r2SCAN gives Ca2ZrPt3Ge4 [P-4m2, No. 115] a colour CIELAB (L*) of 78, a colour CIELAB (a*) of -1, a colour CIELAB (b*) of 6 and a colour CIELAB (C*) of 6.

r2SCAN+rVV10 gives La2GeAs [Cmcm, No. 63] a colour CIELAB (L*) of 68, a colour CIELAB (a*) of 0.00, a colour CIELAB (b*) of -1 and a colour CIELAB (C*) of 1.